DFT results

| Compound | Symmetry | Method | Result |
|---|---|---|---|
| double perovskite Ba2NiMoO6 | Fm-3m | r2SCAN+U | energy above hull 0.0 meV/atom; density 6.64 g/cm³ |
| Rb2Te2 | P-62m | r2SCAN+rVV10 | energy above hull 31 meV/atom; cohesive energy 2.67 eV/atom; density 3.79 g/cm³; formation energy with spin-orbit coupling -0.997 eV/atom |